[HSE06] orthorhombic BeSiN2 (Pna21), Si 2p3/2 core level: binding energy from the valence band top = 98.48 eV
[HSE06] Cu2ZnSiS4 (Pmn21), Zn 2p3/2 core level: binding energy from the valence band top = 1018.92 eV
[r²SCAN] delafossite AgAlO2 (R-3m), Ag 3d core level, reference: silver, in space group 225: binding energy from the valence band top = 367.59 eV, binding energy shift = -0.71 eV, initial state part of the shift = -1.42 eV, screening part of the shift = 0.71 eV
[r²SCAN] PdSeO3 (palladium selenite) (P21/m, monoclinic), O 1s core-level photoemission, reference: IrO2, in space group 136: binding energy from the valence band top = 530.29 eV, binding energy shift = 0.29 eV, initial state part of the shift = -0.86 eV, screening part of the shift = 1.15 eV
[r²SCAN] ZnTe (zinc telluride) (P6422, hexagonal), Zn 2p core-level photoemission, reference: zinc, in space group 194: binding energy from the valence band top = 1021.89 eV, binding energy shift = 0.09 eV, initial state part of the shift = -0.72 eV, screening part of the shift = 0.81 eV
[HSE06] SiNF (Pmn21), Si 2p3/2 core level: binding energy from the valence band top = 99.74 eV
[r²SCAN+U] O7 Sr1 V3 (Pnma, orthorhombic), Sr 3d5/2 core-level photoemission: binding energy from the valence band top = 133.11 eV
[HSE06] Ba2 Ca1 S3 (Immm, orthorhombic), Ca 2p3/2 core-level photoemission: binding energy from the valence band top = 344.46 eV
[HSE06] Ag1 Ba1 F1 Te1 (P4/nmm, tetragonal), Ag 3d5/2 core-level photoemission: binding energy from the valence band top = 365.88 eV
[r²SCAN] SiSe2 (silicon diselenide) (P21/c, monoclinic), Se 3d core-level photoemission, reference: 2H-NbSe2, in space group 194: binding energy from the valence band top = 53.54 eV, binding energy shift = 0.44 eV, initial state part of the shift = -0.56 eV, screening part of the shift = 1.00 eV
[r²SCAN] Al4CO4 (aluminum tetraoxycarbide) (Cmc21, orthorhombic), C 1s core-level photoemission, reference: graphite, in space group 194: binding energy from the valence band top = 279.76 eV, binding energy shift = -4.64 eV, initial state part of the shift = -4.98 eV, screening part of the shift = 0.34 eV
[HSE06] corundum-type Mg4Ta2O9, O 1s core-level photoemission: binding energy from the valence band top = 526.48 eV
[r²SCAN] C3 Y4 (I-43d, cubic), C 1s core-level photoemission, reference: graphite, in space group 194: binding energy from the valence band top = 281.26 eV, binding energy shift = -3.14 eV, initial state part of the shift = -1.85 eV, screening part of the shift = -1.28 eV
[HSE06] Mg2SnGeP4 (I-4), Mg 2p3/2 core level: binding energy from the valence band top = 48.85 eV
[r²SCAN] 6H-Ba4Ta2O9 (P63/m, hexagonal), O 1s core-level photoemission, reference: IrO2, in space group 136: binding energy from the valence band top = 527.67 eV, binding energy shift = -2.33 eV, initial state part of the shift = -3.86 eV, screening part of the shift = 1.53 eV
[r²SCAN] Ag2 Al1 Ga1 O4 (P-3m1, trigonal), Ag 3d core-level photoemission, reference: silver, in space group 225: binding energy from the valence band top = 367.57 eV, binding energy shift = -0.73 eV, initial state part of the shift = -1.49 eV, screening part of the shift = 0.76 eV